Compound; Symmetry; Functional; Remark; Calculated optical absorption onset relative to Eg [eV]; Direct absorption onset at α = 10 μm⁻¹ [eV]; Direct-transition absorption coefficient α(589 nm) [per μm]; Ideal PCE at 0.5 μm absorber thickness (direct transitions only) [%]
Rb2SeI4; I4/mmm; r2SCAN+rVV10 shifted to the HSE06 gap; -; 0.59; 2.96; 0.00; 6.8
ordered Sr0.2Ca0.8Te; I4/mmm; r2SCAN+rVV10 shifted to the HSE06 gap; -; 1.00; 3.43; 0.00; 2.2
Na3ErBi2Se6; C2/m; r2SCAN+rVV10 shifted to the HSE06 gap; 4f levels left out; 0.53; 2.96; 0.00; 5.7
Tb2CrN4; P2_1/m; r2SCAN shifted to the HSE06 gap; 4f levels left out; 0.52; 3.06; 0.00; 8.4
K2Ac2IrO7; R-3c; r2SCAN shifted to the HSE06 gap; -; 0.12; 2.21; 1.9; 20.8
AuBr2; P-1; r2SCAN+rVV10 shifted to the HSE06 gap; -; 0.32; 1.49; 32; 23.5
K2NaTlO3; P21/c; r2SCAN shifted to the HSE06 gap; -; 0.03; 3.13; 0.00; 8.7
Mn3Cr3O8; C2/m; r2SCAN+U shifted to the HSE06 gap; -; 0.33; 3.22; 0.00; 6.0
BaPTe3; P2_1/c; r2SCAN+rVV10 shifted to the HSE06 gap; -; 0.17; 2.18; 7.4; 21.6
K4ScPu3S8; R-3m; r2SCAN+rVV10 shifted to the HSE06 gap; -; 0.00; 2.28; 0.00; 19.6
MgMn4O8; Imm2; r2SCAN+U shifted to the HSE06 gap; -; 0.38; 2.92; 0.00; 10.3
Bi2Te2BrCl; P3m1; r2SCAN+rVV10 shifted to the HSE06 gap; -; 0.31; 2.61; 1.1; 20.3
Ba2AsN2; C2/m; r2SCAN+rVV10 shifted to the HSE06 gap; -; 0.07; 1.51; 41; 29.9
K3LaPu2S6; C2/m; r2SCAN+rVV10 shifted to the HSE06 gap; -; 0.55; 3.67; 0.00; 7.3
Rb4RhSbCl12; P4/mmm; r2SCAN+rVV10 shifted to the HSE06 gap; -; 0.22; 4.67; 0.00; 19.4
ordered Cs1.5Na1.5Bi; P3m1; r2SCAN+rVV10 shifted to the HSE06 gap; -; 0.39; 1.51; 44; 4.8